{"compound": "Mn(PO4)(OH)", "space_group": "P-1", "method": "r2SCAN+U", "number of 2p electrons per oxygen atom in filled states": 5.0, "VBM-referenced center of mass of the occupied O 2p partial DOS [eV]": -3.15}
{"compound": "OsB4", "space_group": "P4_2/nmc", "method": "r2SCAN meta-GGA", "E_f [eV/atom]": -0.04}
{"compound": "Ca5Cu2Sn", "space_group": "I4/mcm", "method": "r2SCAN meta-GGA", "computed Eg^SOC [eV]": 0.00}
{"compound": "Sc8ZrN6", "space_group": "R-3", "method": "MACE-MPA-0 (machine-learned potential)", "E_f [eV/atom]": -1.57}
{"compound": "La3NiZn", "space_group": "C2/m", "method": "r2SCAN meta-GGA", "volume per atom [Å3/atom]": 26.0}
{"compound": "EuLuCuS3", "space_group": "Cmcm", "method": "r2SCAN shifted to the HSE06 gap", "real part of the refractive index for E ∥ a at 589 nm": 2.53, "real part of the refractive index for E ∥ b at 589 nm": 2.52, "refractive index nc at 589 nm": 2.55}
{"compound": "Ba2Pd3As3", "space_group": "Immm", "method": "vdW-DF3-opt1", "remark": "doubtful: it includes the strain energy of another functional's geometry", "E_f [eV/atom]": -0.86}
{"compound": "TiCuSi", "space_group": "Pnma", "method": "PBEsol+DMFT at 600 K with a fixed double counting, paramagnetic", "paramagnetic DMFT band gap [eV]": 0.0, "ratio of the DMFT effective mass to the band mass": 1.18, "Sommerfeld coefficient γ per formula unit from DMFT [mJ/(mol K²)]": 5.1, "maximum DMFT instantaneous local moment √⟨m_z²⟩ [μB]": 1.65, "largest screened local moment along one axis from paramagnetic DMFT [μB]": 0.19}
{"compound": "rutile GeO2", "space_group": "P4_2/mnm", "system": "H_i-N_O associate", "method": "HSE06 hybrid DFT", "remark": "N_O–H_i(+4) may not be converged", "Eb for (N_O–H_i)^{4+} formed from N_O^{3+} + H_i^{+} (positive if bound) [eV]": -0.63}
{"compound": "Au6Ga2Sb", "space_group": "C2/m", "method": "r2SCAN meta-GGA", "colour parameter L*": 90, "color coordinate a*": 0.00, "CIELAB b*": 4, "chroma in the CIE L*a*b* colour space": 4}
{"compound": "MgNi6Sn", "space_group": "P-6m2", "method": "r2SCAN meta-GGA", "elastic tensor component C11 [GPa]": 242, "elastic tensor component C12 [GPa]": 133, "elastic tensor component C13 [GPa]": 98.7, "elastic tensor component C33 [GPa]": 313, "elastic tensor component C44 [GPa]": 60.4}
{"compound": "Al6AsSb5", "space_group": "C2", "method": "B3LYP", "computed largest gap near EF [eV]": 2.335, "computed electronic gap between occupied and empty levels [eV]": 2.335}